DFT results

Ag2CdGeTe2Se2 in C2 by r2SCAN+rVV10 → volume of the conventional unit cell 456.6 Å³, number of formula units Z 2, volume per atom 28.54 Å³
W3MoGeSi7 in Cm by DFT (PBEsol) → volume of the conventional unit cell 325.2 Å³, number of atoms in the cell 24
intermetallic Rh5Mn in P4/mmm by SevenNet-0 (machine-learned potential) (remark: doubtful: it relaxed to a cell whose proportions differ from the given one's by over 8%) → volume of the conventional unit cell 82.76 Å³, number of formula units Z 1, volume per atom 13.79 Å³
NaCuC2 in P4/mmm by r2SCAN+D4 → volume of the conventional unit cell (Z = 1) 67.16 Å³, volume per atom 16.79 Å³
cobalt niobium oxide CoNbO4 in C2/m by r2SCAN+rVV10 → volume of the conventional unit cell (24 atoms) 279.1 Å³
Co2Ni3Cu in P4/mmm by r2SCAN+rVV10 → volume of the conventional unit cell 63.56 Å³, number of atoms in the cell 6
titanium vanadium antimonide TiV2Sb in Ama2 by DFT (r2SCAN) → volume of the conventional unit cell 250.7 Å³, number of atoms in the cell 16
Na2SiO3 in Cmc21 by DFT (r2SCAN) → volume of the conventional unit cell 305.8 Å³, number of atoms in the cell 24